DFT results

## indium vanadate (space group I41/a)
MACE-MPA-0 (machine-learned potential) results
unit cell volume: 275.0 Å³
number of atoms in the cell: 24

## Cs2SeF2Br2Cl2 (space group Fmmm)
r²SCAN+D3(BJ)-ATM results
volume of the unit cell (36 atoms): 1075 Å³

## Sc3In2Ga3BAl3N12 (space group P3)
r²SCAN+D3(BJ)-ATM results
conventional cell volume: 283.8 Å³
number of atoms in the cell: 24

## Al4CoCdO8 (space group F-43m)
DFT-HSE06 results
volume of the unit cell (56 atoms): 559.2 Å³

## Sc5O6 (space group C2/m)
DFT-r2SCAN results
cell volume V: 253.4 Å³
number of atoms in the cell: 22

## Al10Ga3ZnZrSc (space group P4mm)
DFT-r2SCAN results
cell volume (16 atoms): 262.9 Å³

## Al7Cu16Y6 (space group Fm-3m)
DFT-r2SCAN results
cell volume V: 1848 Å³
number of atoms in the cell: 116

## vanadium(III) chloride (space group R-3)
revTPSS results
remark: it relaxed far from the starting structure
unit-cell volume (hexagonal axes, Z = 6): 724.3 Å³

## VMn2Ge (space group P4/mmm)
SevenNet-0 (machine-learned potential) results
remark: doubtful: it relaxed to a cell whose proportions differ from the given one's by over 8%
cell volume (4 atoms): 49.52 Å³

## ordered Mg0.75Cd1.25Si (space group P-43m)
DFT-PBEsol results
cell volume: 252.7 Å³
number of atoms in the cell: 12

## arsenic triiodide (space group R-3)
BEEF-vdW results
cell volume (hexagonal axes, Z = 6): 1161 Å³

## Be3Cd3Se4Te2 (space group P3m1)
PET-MAD-S 1.6 (machine-learned potential) results
cell volume V (12 atoms): 295.4 Å³

## CoMoNbTi (space group F-43m)
DFT-r2SCAN results
volume of the unit cell: 239.9 Å³
number of formula units Z: 4

## RhTa5 (space group C2/m)
MS1 results
unit cell volume (Z = 2): 202.5 Å³

## NaKCsAs (space group F-43m)
DFT-r2SCAN results
volume of the unit cell: 510.7 Å³
number of formula units Z: 4

## cubic ScK3F6 (space group Fm-3m)
PET-OMat-S (machine-learned potential) results
unit cell volume: 752.0 Å³
number of formula units Z: 4

## bismuth trifluoride (space group P-3c1)
DFT-HSE06 results
cell volume V (Z = 6): 310.2 Å³

## Al2CuSe3I (space group Cm)
DFT-PBEsol results
unit cell volume: 345.4 Å³
number of formula units Z: 2
volume per atom: 24.67 Å³

## LuCd4O10B3 (space group Cm)
vdW-DF3-opt2 results
cell volume: 424.8 Å³
number of atoms in the cell: 36

## BeZnPb2SbPAs2 (space group P1)
DFT-PBEsol results
unit cell volume: 201.8 Å³
number of atoms in the cell: 8
volume per atom: 25.22 Å³

## ZrTiSi2O8 (space group P1)
DFT-PBE results
unit cell volume: 262.4 Å³
number of formula units Z: 1

## Al4Co3 (space group C2/m)
DFT-r2SCAN results
cell volume V: 177.0 Å³
number of atoms in the cell: 14

## Ca3InNSb2 (space group Immm)
DFT-r2SCAN results
conventional cell volume (Z = 2): 349.4 Å³
volume per atom: 24.96 Å³

## Ba2GeTe5 (space group Cm)
DFT-r2SCAN results
conventional cell volume: 622.5 Å³
number of formula units Z: 2

## SnMgS2 (space group P4/mmm)
PET-OMat-S (machine-learned potential) results
unit cell volume: 87.55 Å³
number of atoms in the cell: 4
volume per atom: 21.89 Å³

## nickel oxide (space group P42/mmc)
DFT-PBEsol results
cell volume (4 atoms): 38.39 Å³

## NbVLi2O6 (space group R-3)
DFT-r2SCAN results
unit cell volume (hexagonal axes): 294.8 Å³
number of formula units Z: 3

## Ga4N2PAs (space group Pm)
PET-OMat-S (machine-learned potential) results
cell volume V: 133.8 Å³
number of atoms in the cell: 8
volume per atom: 16.73 Å³

## Ni3Co5Nb4 (space group Pm)
DFT-r2SCAN results
cell volume V (Z = 1): 149.8 Å³

## CdPb4Se5 (space group R-3m)
DFT-HSE06 results
volume of the conventional unit cell (hexagonal axes, Z = 3): 838.3 Å³
volume per atom: 27.94 Å³

## InAu3Ag6 (space group P21/m)
DFT-r2SCAN results
cell volume V: 356.2 Å³
number of formula units Z: 2

## BiSb3SeTe5 (space group Cm)
PET-MAD-S 1.6+D3(BJ) (machine-learned potential) results
unit cell volume: 648.9 Å³
number of formula units Z: 2
volume per atom: 32.45 Å³